DFT results

compound; symmetry; method; result
gray antimony (Sb); -; GGA-PBE; "unit-cell volume (hexagonal axes) 190.6 Å³; number of atoms in the cell 6"
orthorhombic Au2In4Pr; #62; r²SCAN; cell volume (28 atoms) 649.6 Å³
Zr2Zn2Sn; C2/m; r²SCAN; unit cell volume (Z = 4) 388.6 Å³
orthorhombic As2Ba2Ca; #72; r²SCAN+rVV10; "cell volume 705.0 Å³; number of atoms in the cell 20"
orthorhombic S3Sb4Se3; #26; SevenNet-0+D3(BJ) (machine-learned potential); "unit-cell volume 484.9 Å³; number of formula units Z 2"
tetragonal AlCuPt; #129; r²SCAN; cell volume (6 atoms) 83.28 Å³
monoclinic C26H28N4O2; #14; PET-OMat-S+D3(BJ) (machine-learned potential); "cell volume 1081 Å³; number of formula units Z 2"
Y2PS; C2/m; optB88-vdW; unit cell volume (Z = 2) 176.6 Å³
monoclinic C2CaO6Sn; #7; r²SCAN; conventional cell volume (Z = 2) 263.4 Å³
monoclinic Al3AsInPSb2; #8; r²SCAN; unit-cell volume (16 atoms) 426.0 Å³
hexagonal B4Ta; #194; r²SCAN; cell volume (10 atoms) 87.23 Å³
Pd4InGa3Sn4; P-43m; GGA-PBEsol; unit cell volume (12 atoms) 243.1 Å³
α-cristobalite AlO4P; -; GGA-PBE; "conventional cell volume 335.2 Å³; number of formula units Z 4"
WMoS4; P-6m2; PBE+D3(BJ); "volume of the conventional unit cell 104.0 Å³; number of atoms in the cell 6; volume per atom 17.33 Å³"
WCo5; P-62m; GGA-PBEsol; unit cell volume (6 atoms) 65.32 Å³
tetragonal AlGaN2; #123; r²SCAN; "unit-cell volume 35.37 Å³; number of formula units Z 1"
monoclinic P2S3; #14; r²SCAN+D3(BJ); cell volume V (20 atoms) 449.1 Å³
orthorhombic LiScSe2; #74; GGA-PBEsol; "unit cell volume 316.7 Å³; number of formula units Z 4"
rhombohedral Ag5W; #155; SOGGA; unit-cell volume (hexagonal axes, 18 atoms) 290.5 Å³
monoclinic C3LuY3; #9; SevenNet-l3i5 (machine-learned potential); "volume of the unit cell (28 atoms) 472.0 Å³; volume per atom 16.86 Å³"
tetragonal ordered Cs0.6Na0.4Cl; #123; GGA-PBE; "cell volume V 309.3 Å³; number of atoms in the cell 10"
monoclinic HKO; #4; GGA-PBE; unit cell volume (6 atoms) 87.12 Å³
rhombohedral AlLa2LuO6; #146; PBE+rVV10L; "unit cell volume (hexagonal axes) 420.4 Å³; number of formula units Z 3; volume per atom 14.01 Å³"
tetragonal Cu2Pd5Pr; #139; GGA-PBEsol; volume of the unit cell (Z = 2) 247.0 Å³
monoclinic Ag3Sc3Se4Te2; #12; GGA-PBEsol; "cell volume 534.7 Å³; number of formula units Z 2; volume per atom 22.28 Å³"
orthorhombic GeO4Si; #65; GGA-PBEsol; "volume of the conventional unit cell 104.4 Å³; number of formula units Z 2; volume per atom 8.701 Å³"
trigonal Cu2Li3Pd4; #164; r²SCAN; volume of the conventional unit cell (Z = 1) 119.1 Å³
tetragonal Br7Fr3Sn2; #139; r²SCAN+rVV10; "volume of the unit cell (Z = 2) 988.3 Å³; volume per atom 41.18 Å³"
orthorhombic Mg16O40TeW7; #42; r²SCANh; conventional cell volume (256 atoms) 3044 Å³
hexagonal AgAlGa3; #186; r²SCAN; cell volume (Z = 2) 170.1 Å³
cubic Cl6Cs2IrRb; #225; r²SCAN+rVV10; unit cell volume (Z = 4) 1233 Å³
cubic Ba2O6Xe; #225; r²SCAN; "conventional cell volume 576.0 Å³; number of formula units Z 4"